{"formula": "P", "sg": "P-3m1", "case": "electron transport", "xc": "r2SCAN with spin–orbit coupling", "remark": "The undoped crystal's own electrons and holes change the coefficient by 10 μV/K or more up to 10¹⁹ per cm³ at 600 K and up to 10²⁰ at 900 K, and the second set's often at heavier doping and lower temperature too. Those values hang on the gap, and on giving electrons and holes the same relaxation time. r2SCAN usually makes a gap too narrow. HSE06 gives these bands a gap of 0.81 eV", "(PF/τ)_max (300 K) [×10¹⁰ W/(m K² s)]": 24, "(PF/τ)_max (600 K) [×10¹⁰ W/(m K² s)]": 81, "(PF/τ)_max (900 K) [×10¹⁰ W/(m K² s)]": 150}
{"formula": "InIrF6 (indium iridium fluoride)", "sg": "C2/m", "xc": "r2SCAN with spin–orbit coupling", "r²SCAN bandgap including SOC [eV]": 1.88}
{"formula": "CaBi2FeO6 (calcium bismuth iron oxide)", "sg": "R3", "xc": "r2SCAN+U", "net magnetic moment μ [μB/atom]": 0.00}
{"formula": "In0.75Al0.25As0.3125P0.125Sb0.5625/Hg0.3125Mg0.6875Se0.25Te0.75 on MgSe0.1875Te0.8125(110)", "xc": "HSE06 with spin–orbit coupling", "VBM of In0.75Al0.25As0.3125P0.125Sb0.5625 relative to Hg0.3125Mg0.6875Se0.25Te0.75 [eV]": 0.826, "theoretical band gap of In0.75Al0.25As0.3125P0.125Sb0.5625 [eV]": 0.211, "theoretical band gap of Hg0.3125Mg0.6875Se0.25Te0.75 [eV]": 1.56}
{"formula": "CaPuCl6", "sg": "R-3", "xc": "r2SCAN+rVV10", "ΔE_f [eV per atom]": -2.37}
{"formula": "Sc4Ru7As6 (scandium ruthenium arsenide)", "sg": "Im-3m", "xc": "r2SCAN", "occupation n_4p per As atom": 3.6, "band center ε_4p − E_F of occupied As states [eV]": -4.62}
{"formula": "Mg2GeO4", "sg": "Imma", "case": "(001) face", "xc": "r2SCAN+rVV10", "surface electron affinity E_ea calculated with a semilocal XC functional [eV]": 3.33, "surface semilocal ionization energy [eV]": 7.11}
{"formula": "TiNb2C2 (titanium niobium carbide)", "sg": "C2/c", "xc": "r2SCAN", "K_0 [GPa]": 211}
{"formula": "HgB2F6", "sg": "C2/c", "xc": "r2SCAN+rVV10 shifted to the HSE06 gap", "RI at 589 nm (almost normal to the bc plane)": 1.55, "n (E ∥ b, λ = 589 nm)": 1.66, "n(589 nm) at 4° from c": 1.70}
{"formula": "C13H13NO2", "sg": "P-1", "xc": "r2SCAN+rVV10", "occupation n_2p per N atom": 3.6, "mean energy of the filled nitrogen 2p states measured from the valence band edge [eV]": -3.25}
{"formula": "ScPd2ZnGa2", "sg": "P-3m1", "xc": "r2SCAN", "mean atomic volume [Å^3/atom]": 16.0}
{"formula": "PbS (100) on top of CaO2 (001)", "xc": "r2SCAN+rVV10", "work of separation W_sep [J/m²]": 0.426, "shortest interatomic distance across the interface [Å]": 2.86, "dipole potential step across the interface [eV]": 0.196}
{"formula": "TaPtCu", "sg": "Pnma", "xc": "r2SCAN", "ΔE_f [eV per atom]": -0.43}
{"formula": "tetragonal YSi2 (001) on top of Ag2ZnSnS4 (001)", "xc": "r2SCAN+rVV10", "remark": "this method failed a lab check: work of separation", "work of separation W_sep [J/m²]": 1.08}
{"formula": "Ac4AlTe3 (actinium aluminum telluride)", "sg": "Pm-3m", "xc": "r2SCAN+rVV10", "band center ε_5s − E_F of occupied Te states [eV]": -12.11, "occupation n_5p per Te atom": 4.3, "band center ε_5p − E_F of occupied Te states [eV]": -3.92}
{"formula": "Cd-Sc-Zr compound CdSc2Zr", "sg": "P4/mmm", "case": "under biaxial strain of +2.25% in the (001) plane", "xc": "PBEsol", "remark": "doubtful", "strain energy [meV per atom]": 4.536}
{"formula": "TaV2O6 (tantalum vanadium oxide)", "sg": "P1", "xc": "r2SCAN+U and HSE06", "remark": "signs depend on the cell's orientation", "piezoelectric coefficient d31 [pC/N]": -3.0, "piezoelectric coefficient d32 [pC/N]": 1.3, "piezoelectric coefficient d33 [pC/N]": -1.2, "piezoelectric coefficient d34 [pC/N]": -3.1, "piezoelectric coefficient d35 [pC/N]": -2.4, "piezoelectric coefficient d36 [pC/N]": 2.7}
{"formula": "AuGaTe2", "sg": "P1", "xc": "HSE06+D3(BJ)", "theoretical E_g [eV]": 0.87}
{"formula": "Ta-Nb-Au compound TaNbAu2", "sg": "Cmm2", "xc": "r2SCAN", "density of states N(E) averaged over approximately E_F ± 0.2 eV [states/eV per atom]": 0.711, "mean carrier speed at the Fermi energy [10⁵ m/s]": 5.015}
{"formula": "ZrNb3C4", "sg": "R-3m", "case": "(01-12) surface, ending in half a plane of C over half a plane of Nb, half a plane of C and ZrNb", "xc": "r2SCAN", "tensile surface stress τ averaged over in-plane directions [N/m]": 0.9}
{"formula": "GdCoB4 (gadolinium cobalt boride)", "sg": "Pbam", "xc": "r2SCAN", "net magnetic moment μ [μB/atom]": 0.00}
{"formula": "Ga2Ge2O7", "sg": "P21/c", "xc": "r2SCAN", "occupation n_4p per Ge atom": 1.0, "mean energy of the filled germanium 4p states measured from the valence band edge [eV]": -4.04, "occupation n_2p per O atom": 5.0, "mean energy of the filled oxygen 2p states measured from the valence band edge [eV]": -2.35}
{"formula": "Sc2TiAs3 (scandium titanium arsenide)", "sg": "I4/mmm", "xc": "r2SCAN", "mean atomic volume [Å^3/atom]": 19.3}
{"formula": "In4N3As", "sg": "P3m1", "xc": "PET-OMat-S (machine-learned potential)", "frequency of the lowest Γ-point optical mode (negative values denote imaginary frequencies) [cm⁻¹]": 37.85}
{"formula": "AuSc4CSb", "sg": "Cmcm", "xc": "r2SCAN", "reflectance dip wavelength [nm]": 420, "reflectance at the dip [%]": 38}
{"formula": "CuPt2S4 (copper platinum sulfide)", "sg": "P2/m", "case": "P_S center, 4o site (0.28, 0.27, 0.23), at the chemical potential limit giving the defect its lowest formation energy", "xc": "r2SCAN with HSE06 band edges", "formation energy for E_F in the middle of the band gap [eV]": 1.31}
{"formula": "Ba-Pd-Ga compound Ba2PdGa", "sg": "R3m", "xc": "r2SCAN+rVV10", "density ρ [g cm⁻³]": 4.92}
{"formula": "CoSc7I12 (cobalt scandium iodide)", "sg": "R-3", "case": "(11-20) face, I-terminated, with I, I and Sc beneath", "xc": "r2SCAN+rVV10", "tensile surface stress τ averaged over in-plane directions [N/m]": 0.0}
{"formula": "In12Ge23Se65 glass", "xc": "r2SCAN+rVV10", "remark": "a learned potential made the glass", "optical relative permittivity ε_opt": 6.52, "static dielectric constant": 10.8}
{"formula": "Chevrel phase Mo6NpSe8", "sg": "R-3", "xc": "r2SCAN", "largest sphere-integrated spin magnetisation [Bohr magnetons]": 3.74}
{"formula": "amorphous SiO2/largely crystalline HfO2 with an oxide layer of 75% Pr and 25% Sc", "xc": "r2SCAN", "remark": "a learned potential made the glass", "threshold voltage shift [V]": -0.651, "Δt (thickness added to the stack) [Å]": 2.614, "energy per cation relative to the crystalline oxide [eV]": -0.322}
{"formula": "Bi3CoO7 (bismuth cobalt oxide)", "sg": "Ama2", "case": "for T = 600 K", "xc": "r2SCAN+U", "a-axis lattice thermal conductivity [W m-1 K-1]": 1.7, "lattice thermal conductivity along the b axis [W m-1 K-1]": 1.3, "lattice thermal conductivity along [001] [W m-1 K-1]": 1.1}